Calculated properties

Formula  Space group  Case  Method  Remark  Result
VTe2  P63mc  +2.25% biaxial strain in the (0001) plane  PBEsol+DMFT  -  largest screened d-shell local moment in the paramagnetic phase 1.008 μ_B; max. instantaneous d moment 2.136 μ_B; quasiparticle mass enhancement 1.992
C15 NbCo₂  -  -  PBEsol+DMFT  -  largest screened d-shell local moment in the paramagnetic phase 0.250 μ_B; max. instantaneous d moment 1.754 μ_B; quasiparticle mass enhancement 1.402
LiCo₂Si  Fm-3m, No. 225  -  PBEsol+DMFT  -  largest screened d-shell local moment in the paramagnetic phase 0.110 μ_B; max. instantaneous d moment 1.332 μ_B; quasiparticle mass enhancement 1.375
Zr₃NiO  Cmcm, No. 63  -1% biaxial strain in the (001) plane  PBEsol+DMFT  -  largest screened d-shell local moment in the paramagnetic phase 0.049 μ_B; max. instantaneous d moment 1.058 μ_B; quasiparticle mass enhancement 1.056
GaCoF₆  R-3, No. 148  at 5 GPa  PBEsol+DMFT  -  largest screened d-shell local moment in the paramagnetic phase 3.812 μ_B; max. instantaneous d moment 3.834 μ_B
Cr₃CAs  Cmcm, No. 63  -  PBEsol+DMFT  not the ground state  largest screened d-shell local moment in the paramagnetic phase 0.718 μ_B; max. instantaneous d moment 2.047 μ_B
Ti₄Fe₂IrRh  P4/mmm, No. 123  -  PBEsol+DMFT  -  largest screened d-shell local moment in the paramagnetic phase 0.780 μ_B; max. instantaneous d moment 1.840 μ_B; quasiparticle mass enhancement 1.683
Ta₂MoSi₂C₅  P3m1, No. 156  -  PBEsol+DMFT  -  largest screened d-shell local moment in the paramagnetic phase 0.238 μ_B; max. instantaneous d moment 1.749 μ_B
TiHf₄  R-3m, No. 166  -  PBEsol+DMFT  -  largest screened d-shell local moment in the paramagnetic phase 0.700 μ_B; max. instantaneous d moment 1.752 μ_B; quasiparticle mass enhancement 1.233
Sc2HfTiRu2Co2  P4mm  +3.38% shear strain between [001] and [110]  PBEsol+DMFT  -  largest screened d-shell local moment in the paramagnetic phase 0.262 μ_B; max. instantaneous d moment 1.577 μ_B; quasiparticle mass enhancement 1.418
MnBeSe₂  I-42d, No. 122  -  PBEsol+DMFT  not the ground state  largest screened d-shell local moment in the paramagnetic phase 4.816 μ_B; max. instantaneous d moment 4.835 μ_B
InNiBi  F-43m  -  PBEsol+DMFT  -  largest screened d-shell local moment in the paramagnetic phase 0.050 μ_B; max. instantaneous d moment 0.946 μ_B; quasiparticle mass enhancement 1.183
NbP  Pnma  on the lattice of WP  PBEsol+DMFT  -  largest screened d-shell local moment in the paramagnetic phase 0.034 μ_B; max. instantaneous d moment 1.708 μ_B; quasiparticle mass enhancement 1.076
YCrF₆  R-3, No. 148  -4.5% biaxial strain in the (0001) plane, other dimensions held  PBEsol+DMFT  -  largest screened d-shell local moment in the paramagnetic phase 2.934 μ_B; max. instantaneous d moment 3.018 μ_B
TiSnS₃Se  Imm2, No. 44  (110) surface plane, 5.0 Å film  PBEsol+DMFT  -  largest screened d-shell local moment in the paramagnetic phase 0.083 μ_B; max. instantaneous d moment 1.491 μ_B; quasiparticle mass enhancement 1.086
Mn₃ZnC  Pm-3m, No. 221  -  PBEsol+DMFT  -  largest screened d-shell local moment in the paramagnetic phase 2.675 μ_B; max. instantaneous d moment 3.074 μ_B
NbMn₄P₂  P4₂/mnm, No. 136  (001) surface plane, 3.6 Å film  PBEsol+DMFT  -  largest screened d-shell local moment in the paramagnetic phase 1.494 μ_B; max. instantaneous d moment 2.483 μ_B; quasiparticle mass enhancement 2.937
A15 Nb₃Sn  Pm-3n, No. 223  -  PBEsol+DMFT  -  largest screened d-shell local moment in the paramagnetic phase 0.176 μ_B; max. instantaneous d moment 1.746 μ_B; quasiparticle mass enhancement 1.129
Ru₂PdPtO₈  Immm, No. 71  -  PBEsol+DMFT  -  largest screened d-shell local moment in the paramagnetic phase 1.475 μ_B; max. instantaneous d moment 2.026 μ_B
TiCr3C2N2  C2/m  on the lattice of HfCr3C2N2  PBEsol+DMFT  -  largest screened d-shell local moment in the paramagnetic phase 0.530 μ_B; max. instantaneous d moment 1.990 μ_B; quasiparticle mass enhancement 1.595
Fe₃Co₂Pt₃Ni₄  Pm, No. 6  -  PBEsol+DMFT  -  largest screened d-shell local moment in the paramagnetic phase 2.587 μ_B; max. instantaneous d moment 2.806 μ_B
6H-BaFeO₃  P6₃/mmc, No. 194  -  PBEsol+DMFT  -  largest screened d-shell local moment in the paramagnetic phase 4.504 μ_B; max. instantaneous d moment 4.558 μ_B
CoPt₂  I4/mmm, No. 139  -  PBEsol+DMFT  -  largest screened d-shell local moment in the paramagnetic phase 1.439 μ_B; max. instantaneous d moment 1.852 μ_B
YV₂Al₄  I4/mmm, No. 139  on the lattice of YTi2Al4  PBEsol+DMFT  -  largest screened d-shell local moment in the paramagnetic phase 0.664 μ_B; max. instantaneous d moment 2.091 μ_B; quasiparticle mass enhancement 1.521